KBaGeNbO6 [F-43m] by DFT (r2SCAN) → net magnetization 0.0 μ_B/atom
NbRb$_3$S$_8$Y$_3$ [R-3m] by hybrid DFT (HSE06) → maximum absolute site-projected moment within Nb spheres 0.65 Bohr magnetons
InGa3As4 [Pm], Te substituting for As (site 3 of 4), 1 in 16 by r²SCAN+D3(BJ) (remark: doubtful) → ΔE$_{sub}$ 1.0 eV
X2-YSO [C2/c], Zr dopant on an Y site (ZrY), site 8f at 0.14 0.12 0.84, in the growth that favours it most by r²SCAN with HSE06 band edges → ΔH$_f$ (E$_F$ = E$_{VBM}$ + E$_g$/2) -0.75 eV
AgBaSe$_3$Y [Cmcm], Fe dopant on an Y site (FeY) by DD-RSH-CAM → (-/0) level relative to the valence band maximum 0.57 eV, (-/0) level's depth below the conduction band minimum 1.82 eV
TlAsO$_4$ (thallium(III) arsenate) [Cmcm] by hybrid DFT (HSE06) → calculated minimum vertical gap between the valence and conduction bands 2.43 eV, calculated band-gap energy (incl. SOC) 2.08 eV, calculated direct band gap with SOC 2.45 eV
AuClCs$_4$H$_2$ [P2/m] by r²SCAN with spin–orbit coupling → spin-splitting energy ΔE (VB) 0.00 meV, valence-band spin-splitting coefficient α 0.00 eV Å, spin-splitting energy ΔE (CB) 0.00 meV, spin-splitting coefficient α$_{CB}$ 0.00 eV Å
Ca$_2$CuGaNi [Imm2] by DFT (r2SCAN) → mean atoms-in-molecules (AIM) charge on Ca 1.30 e, mean atoms-in-molecules (AIM) charge on Ni -0.99 e, mean atoms-in-molecules (AIM) charge on Cu -0.85 e, mean atoms-in-molecules (AIM) charge on Ga -0.77 e